r²SCAN+rVV10 run on tetragonal Cs2TcBr5F [I4mm] finished: energy above the hull (EAH) = 35 meV/atom, atomization energy per atom = 3.42 eV per atom, mass density = 4.45 g/cm³
DFT-r2SCAN run on monoclinic Na2CrHf2S6 [C2/m] finished: energy above the hull (EAH) = 7 meV/atom, atomization energy per atom = 4.87 eV per atom, mass density = 4.57 g/cm³, formation energy per atom including spin-orbit coupling = -1.590 eV per atom
r²SCAN+rVV10 run on orthorhombic Sr4Sn2Se9 [Pbam] finished: energy above the hull (EAH) = 4 meV/atom, atomization energy per atom = 4.07 eV per atom, mass density = 5.18 g/cm³, formation energy per atom including spin-orbit coupling = -1.463 eV per atom; vs experimental value: density 5.2 g/cm³ (orthorhombic, 200 K, X-ray density)
DFT-r2SCAN run on Rb2LiAlF6 [R-3m] finished: energy above the hull (EAH) = 0.0 meV/atom, atomization energy per atom = 4.66 eV per atom, mass density = 3.93 g/cm³
r²SCAN+rVV10 run on orthorhombic BaMgS2 [Cmcm] finished: energy above the hull (EAH) = 23 meV/atom, atomization energy per atom = 4.60 eV per atom, mass density = 3.60 g/cm³
r²SCAN+U+rVV10 run on trigonal RbTlMn2Br8 [P-3] finished: energy above the hull (EAH) = 73 meV/atom, mass density = 4.51 g/cm³, formation energy per atom including spin-orbit coupling = -1.090 eV per atom
DFT-r2SCAN run on tetragonal perovskite TiSnO3 [P4mm] finished: energy above the hull (EAH) = 94 meV/atom, atomization energy per atom = 5.76 eV per atom, mass density = 5.37 g/cm³, formation energy per atom including spin-orbit coupling = -2.456 eV per atom
r²SCAN+U run on monoclinic Y2ZnMnO6 [P2_1/c] finished: energy above the hull (EAH) = 0.0 meV/atom, mass density = 5.95 g/cm³